First-principles data

We ran the study of a defect (r2SCAN, against HSE06's band edges) on interstitial Ag in CaLa2Al2TiO9 (P3c1) and found that its defect formation energy at mid-gap under the most favorable growth conditions is 5.97 eV and its silver interstitial defect formation energy relative to the pure element, with the Fermi level at midgap is 5.97 eV.

We ran the study of a defect (r2SCAN, against HSE06's band edges) on vanadium incorporated on the palladium sublattice in monoclinic Sm2MgPdO6 (P21/c) and found that its defect formation energy at mid-gap under the most favorable growth conditions is 0.57 eV.

When nitrogen incorporated on the sulfur sublattice (N_S) in 15R-zinc monosulfide is calculated with the study of a defect (r2SCAN, against HSE06's band edges), the defect formation energy at mid-gap under the most favorable growth conditions is 1.46 eV.